Q: What does r2SCAN+rVV10 give for YCe2K3S6 in C2/m?
A: The distance to the next valence band of its spin is 0.00 eV and the distance to the valence top of the other spin is 2.06 eV.

Q: What does r2SCAN+rVV10 give for KUBr6 in C2/m?
A: The distance to the next valence band of its spin is 0.31 eV.

Q: What does r2SCAN+rVV10 give for Au2Cl3 in Fdd2?
A: The distance to the next valence band of its spin is 0.04 eV.

Task: estimate the r2SCAN+rVV10 result for NpTlCsSe3 in P2_1/m.
Answer: distance to the next valence band of its spin 0.08 eV

Q: What does r2SCAN give for CsRuS2O8 in R-3?
A: The distance to the next valence band of its spin is 0.01 eV.

Task: estimate the r2SCAN+U result for BaCr2Se4O12 in P-1.
Answer: distance to the next valence band of its spin 0.01 eV

Q: What does r2SCAN+rVV10 give for MnSr2Te3 in Pnma?
A: The distance to the next valence band of its spin is 0.00 eV.

Task: estimate the r2SCAN+U result for Cr5(PO4)4 in P-1.
Answer: distance to the next valence band of its spin 0.40 eV and distance to the valence top of the other spin 0.46 eV

Task: estimate the r2SCAN+U result for VYO3 in C2/c.
Answer: distance to the next valence band of its spin 0.04 eV

Task: estimate the r2SCAN+rVV10 result for NaTc2Br8 in P-1.
Answer: distance to the next valence band of its spin 0.74 eV

Task: estimate the r2SCAN+U+rVV10 result for MnCd2Br6 in P-31m.
Answer: distance to the next valence band of its spin 0.00 eV

Q: What does r2SCAN+rVV10 give for TaK2Cl4F2 in C2/m?
A: The distance to the next valence band of its spin is 2.93 eV.

Task: estimate the r2SCAN result for Cs2SrPu3O12 in R-3m.
Answer: distance to the next valence band of its spin 0.52 eV

Q: What does r2SCAN give for double perovskite OsInSr2O6?
A: The distance to the next valence band of its spin is 0.14 eV.

Q: What does r2SCAN give for NpSr3O6 in R-3?
A: The distance to the next valence band of its spin is 0.86 eV and the distance to the valence top of the other spin is 0.02 eV.

Q: What does r2SCAN+rVV10 give for CsCe2CuS4 in Cmcm?
A: The distance to the next valence band of its spin is 0.00 eV and the distance to the valence top of the other spin is 0.02 eV.